First-principles data

When TiSiO4 (F-43m) is calculated with DFT (PBEsol), the low-frequency dielectric constant is 4.9. In experiments on Ti0.5Si0.5O2 (alloy), the static permittivity is 23 (sol-gel film calcined at 600 C, 0.5 kHz to 13 MHz, approximate).

We ran r2SCAN meta-GGA on MgIn2Se4 (I-4) and found that its low-frequency dielectric constant is 8.9.